ZnGaON (space group Pmc2<sub>1</sub>), at 600 K
functional: DFT-r2SCAN
lattice contribution to the thermal conductivity: 16 W m⁻¹ K⁻¹
isotopically pure lattice thermal conductivity: 17 W m⁻¹ K⁻¹
lattice thermal conductivity including grain-boundary scattering (100 nm grains): 8.7 W m⁻¹ K⁻¹
lattice thermal diffusivity α<sub>L</sub>: 5.0 mm²/s
heat capacity at constant volume (C<sub>v</sub>): 3.28 MJ/(m³ K)
heat-capacity-weighted anharmonic linewidth (% of frequency): 2.4

InVO<sub>4</sub> (space group Pnc2), at 600 K
functional: DFT-r2SCAN
lattice contribution to the thermal conductivity parallel to a: 4.1 W m⁻¹ K⁻¹
lattice thermal conductivity along the b axis: 2.9 W m⁻¹ K⁻¹
κ<sub>ph</sub> ∥ c: 1.9 W m⁻¹ K⁻¹

Na<sub>2</sub>BeF<sub>4</sub> (space group P2<sub>1</sub>/c), at 300 K
functional: DFT-r2SCAN
lattice contribution to the thermal conductivity parallel to a: 1.5 W m⁻¹ K⁻¹
lattice thermal conductivity along the b axis: 1.2 W m⁻¹ K⁻¹
κ<sub>ph</sub> ∥ c: 1.4 W m⁻¹ K⁻¹

Bi2TeS2 (space group R3m), at 300 K
functional: r2SCAN+rVV10
lattice contribution to the thermal conductivity: 1.7 W m⁻¹ K⁻¹
isotopically pure lattice thermal conductivity: 1.7 W m⁻¹ K⁻¹
lattice thermal conductivity including grain-boundary scattering (100 nm grains): 1.2 W m⁻¹ K⁻¹
lattice thermal diffusivity α<sub>L</sub>: 1.2 mm²/s
heat capacity at constant volume (C<sub>v</sub>): 1.39 MJ/(m³ K)
heat-capacity-weighted anharmonic linewidth (% of frequency): 4.6